DFT results

With r2SCAN+rVV10, we obtain for amorphous Hf0.52Zr0.39La0.09O1.96 (remark: a learned potential made the glass) a phonon contribution to the entropy at 300 K of 2.42 k_B per atom and a ZPVE of 66.4 meV per atom.